Computed values

* Hf2TiN2 in R-3m, +1.12% shear strain between [0001] and [1-100]: PBEsol+DMFT Sommerfeld coefficient 3.835 mJ/(mol K²)